First-principles data

crystal & space group & theory & result \\
\hline
Co$_{16}$WTi$_7$Ge$_8$ & Fm$\bar{3}$m, cubic & DFT-r2SCAN & unit cell volume 1573 Å³; number of formula units Z 4; volume per atom 12.29 Å³ \\
SbPO$_2$F$_6$ & P$\bar{1}$, triclinic & r²SCAN+D4 & unit cell volume 279.4 Å³; number of atoms in the cell 20 \\
fcc elemental tin & - & SCAN & unit cell volume (4 atoms) 111.0 Å³; volume per atom 27.74 Å³ \\
Bi$_2$BeCs$_4$ & R$\bar{3}$m, rhombohedral & WC & unit-cell volume (hexagonal axes, Z = 3) 1062 Å³ \\